| formula | space group | case | theory | remark | result | measured |
|---|---|---|---|---|---|---|
| Mn2SnS4 | Imma | - | r²SCAN | - | net magnetic moment 0.00 μB per atom | - |
| 1T-hafnium(IV) sulfide | - | H interstitial (H_i), under the most favorable growth conditions for the defect | r2SCAN+rVV10 with HSE06 band edges | - | formation energy with Fermi level at valence band top (charge +1) 0.04 eV; formation energy with Fermi level at valence band top (charge -1) 3.25 eV | - |
| monoclinic Ca2Ir2In3Ge | Cm, no. 8 | - | r²SCAN | - | bulk modulus 77 GPa | - |
| B8 aluminum monophosphide | - | neutral interstitial P (P_i), 48-atom simulation cell, P-rich chemical potentials | GGA-PBEsol | - | formation energy 2.07 eV | - |
| Ag6SeCl12 | R-3 | - | r2SCAN+rVV10 | - | mean Bader basin volume (Ag) 18.8 Å³; mean Bader basin volume (Se) 13.8 Å³; mean Bader basin volume (Cl) 25.9 Å³ | - |
| Y12O12(CN2)4TeSe | P2/m | - | r2SCANh | - | volume 15.0 Å³ per atom | - |
| Ba3V4O13 | C2/c | - | r²SCAN | - | rms displacement at 298 K (O, a) 0.150 Å; rms displacement at 298 K (O, b) 0.140 Å; rms displacement at 298 K (O, c) 0.151 Å | - |
| trigonal Pb3FeNb2O9 | P-3m1, no. 164 | - | r²SCAN | - | formation energy -2.05 eV per atom | - |
| hexagonal Mn4CuGaC2 | P-6m2, no. 187 | - | PBEsol+DMFT | - | largest lasting moment of a d shell in the paramagnet 2.386 μB; largest instantaneous moment of a d shell 2.859 μB | - |
| GeS2 | I212121 | - | r2SCAN+rVV10 | - | shear modulus 18 GPa; Young's modulus 46 GPa | GeS2 (amorphous): shear modulus = 8.9 GPa, Young's modulus = 20 GPa |
| AlGeS3 | R-3 | - | r2SCAN+rVV10 | - | bulk modulus 43 GPa | - |
| orthorhombic Rb5NiO4 | Pbca, no. 61 | - | r2SCAN+U | - | volume 22.2 Å³ per atom | - |
| tetragonal MoNi14Ge | P4/mmm, no. 123 | - | r²SCAN | doubtful: the average over energy may be far from the value at the Fermi level itself, and can even change the other way | spin polarisation near the Fermi level -54.19 % | - |
| L12-ordered AgAu3 (110) surface | - | - | r²SCAN | - | surface energy 1.04 J/m² | - |
| Hf2ZrGa3Al6 | Fmmm | at 2 GPa | r²SCAN | - | density of states within about 0.4 eV of the Fermi level 0.285 states/eV per atom | - |
| CdGa2I6 | R3 | - | r2SCAN+rVV10 | - | hole mass (in the ab plane) 1.5 m_e; hole mass (along c) 1.2 m_e | - |